| Compound | Space group | Method | States at the Fermi level per eV per atom of its element (V 3d) | States at the Fermi level per eV per atom of its element (Pd 4d) | States at the Fermi level per eV per atom of its element (Sn 5s) | States at the Fermi level per eV per atom of its element (Sn 5p) |
|---|---|---|---|---|---|---|
| VPd6Sn | P4/mmm, no. 123 | DFT (r2SCAN) | 1.18 | 0.20 | 0.041 | 0.33 |